DFT results

| Formula | Symmetry | System | Method | Result |
|---|---|---|---|---|
| monoclinic I<sub>3</sub>PZn<sub>3</sub> | Pm | -2.4% [100] uniaxial strain | PBEsol | softest optical mode frequency at q = 0 (negative if unstable) 34.84 cm^-1; ε<sub>∞</sub> (isotropic average) 6.226; long-wavelength refractive index n<sub>∞</sub> averaged over polarisation directions 2.495 |
| NdOCl | P4/nmm | interstitial Nd | r²SCAN with HSE06 band edges | PL band width W(300 K) for hole capture by the +2 state 0.53 eV |
| LiNiPaS3 | P21/m | - | r2SCAN | mean net atomic charge of Li from Bader analysis 0.90 e; mean net atomic charge of Ni from Bader analysis 0.25 e; mean net atomic charge of Pa from Bader analysis 2.19 e; mean net atomic charge of S from Bader analysis -1.11 e |
| monoclinic Al<sub>2</sub>O<sub>6</sub>Sr<sub>3</sub> | P2<sub>1</sub>/c | - | r²SCAN+rVV10 | modulus of elasticity in shear 26 GPa; E 69 GPa |